Computed values

r2SCAN gives BaZn<sub>3</sub>O<sub>4</sub> (space group Cmc2<sub>1</sub>) a maximum thickness-extensional electromechanical coupling k_t² of 32.2 %, a largest d<sub>33</sub> over all crystal orientations of 44.3 pC/N, a piezoelectric coefficient e<sub>33</sub> along the direction of its maximum of 2.37 C m⁻², a largest thin-film transverse piezoelectric coefficient e31,f of 2.86 C m⁻², a maximum longitudinal piezoelectric voltage coefficient of 193.9 mV m/N and a maximum piezoelectric energy-harvesting FOM (e<sub>31</sub>,f)²/(ε_0ε_r) of 48.2 GPa.